Simulation summary

PET-OMAD-S+D3(BJ) (machine-learned potential) run on O8PbSi2Sn [P2/m, no. 10] finished: isotropic shear modulus μ (Hill approximation) = 115.3 GPa, E_VRH = 295.7 GPa, ν (Hill average) = 0.282, longitudinal wave speed cL in a polycrystal = 7.422 km/s, polycrystalline shear wave velocity = 4.090 km/s, θD from elastic constants = 624.9 K